First-principles data

Mg5Ru (space group C2/m, No. 12)
functional: r2SCAN meta-GGA
principal EFG component V_zz at the Ru site: -4.47 ×10²¹ V/m²
electric field gradient asymmetry η at the ruthenium nucleus: 0.92
size of the Ru NMR quadrupolar coupling C_Q: 49.7 MHz
highest Ru NQR frequency: 13.3 MHz

Cs2SrNpO6 (space group Fm-3m, No. 225)
functional: r2SCAN meta-GGA
principal EFG component V_zz at the Cs site: 0.00 ×10²¹ V/m²
principal EFG component V_zz at the Sr site: 0.00 ×10²¹ V/m²
principal EFG component V_zz at the Np site: 0.00 ×10²¹ V/m²
principal EFG component V_zz at the O site: 4.29 ×10²¹ V/m²
electric field gradient asymmetry η at the oxygen nucleus: 0.00
size of the O NMR quadrupolar coupling C_Q: 2.65 MHz

C10H9Mo2N3O8 (space group P-1)
functional: r2SCAN+rVV10
B/G ratio: 2.42
longitudinal speed of sound: 3.83 km s⁻¹
sound velocity v_T (shear mode): 1.98 km s⁻¹
average sound speed v_avg: 2.21 km s⁻¹
Debye temp.: 301 K
minimum lattice thermal conductivity: 0.90 W m⁻¹ K⁻¹

SrPdAu4In (space group I-4m2, No. 119)
functional: r2SCAN meta-GGA
DOS(E_F) (with SOC): 0.45 per eV per atom

Cd4S2SeTe (space group Amm2, No. 38)
functional: r2SCAN meta-GGA
minimum optical phonon frequency ω_min at the Γ point (imaginary modes negative): 31.14 cm^-1

Cs2NaIrF6 (space group R-3m)
functional: r2SCAN meta-GGA
m_h* (ab plane): 26 m₀

BaMn(PO4)2 (space group C2/m, No. 12)
functional: r2SCAN+U
atomic volume: 13.1 A^3/atom

Pd2Pt9Sb (space group P4/mmm, No. 123)
functional: r2SCAN meta-GGA
second-order elastic constant C11: 280 GPa
second-order elastic constant C12: 207 GPa
second-order elastic constant C13: 216 GPa
second-order elastic constant C33: 271 GPa
second-order elastic constant C44: 61.8 GPa
second-order elastic constant C66: 48.3 GPa

Cs4Mg3H10 (space group Cmce)
functional: r2SCAN meta-GGA
B/G ratio: 1.41
longitudinal speed of sound: 3.52 km s⁻¹
sound velocity v_T (shear mode): 2.12 km s⁻¹
average sound speed v_avg: 2.35 km s⁻¹
Debye temp.: 264 K
minimum lattice thermal conductivity: 0.62 W m⁻¹ K⁻¹

CuFeP2O7 (space group P1, No. 1)
functional: r2SCAN+U
average Cu Bader charge: 1.21 e
average Fe Bader charge: 1.70 e
average P Bader charge: 3.90 e
average O Bader charge: -1.53 e

AuAgSe4 (space group P2/c, No. 13)
functional: PET-OMAD-S (machine-learned potential)
remark: without LO-TO splitting
highest optical phonon frequency at Γ: 226 cm^-1

PdPtGe (space group P63mc)
functional: r2SCAN meta-GGA
DOS(E_F) (with SOC): 0.32 per eV per atom

LiInP2O7 (space group P21), electrons
functional: r2SCAN with spin–orbit coupling
largest ratio of power factor to scattering time at 300 K: 3.1 ×10¹⁰ W/(m K² s)
largest ratio of power factor to scattering time at 600 K: 8.4 ×10¹⁰ W/(m K² s)
largest ratio of power factor to scattering time at 900 K: 15 ×10¹⁰ W/(m K² s)

amorphous Ta2O5, Mg on Ta's site
functional: HSE06 hybrid DFT
remark: this method missed its lab check; a learned potential made the glass
spread (1σ) across sites of the vertical defect level above E_v for charge -2 to -3: 0.18 eV
spread (1σ) across sites of the vertical defect level above E_v for charge -3 to -2: 0.13 eV

Ra2Ca2Bi2S (space group I4/mmm, No. 139)
functional: r2SCAN+rVV10
average electron effective mass: 0.27 m₀

SrPdSn3 (space group I4mm, No. 107)
functional: r2SCAN meta-GGA
remark: metallic, and in good metals electrons carry most of the heat
κ_el at 300 K from the Wiedemann–Franz relation: 31 W m⁻¹ K⁻¹
B/G ratio: 3.23
longitudinal speed of sound: 3.60 km s⁻¹
sound velocity v_T (shear mode): 1.69 km s⁻¹
average sound speed v_avg: 1.90 km s⁻¹
Debye temp.: 190 K
minimum lattice thermal conductivity: 0.44 W m⁻¹ K⁻¹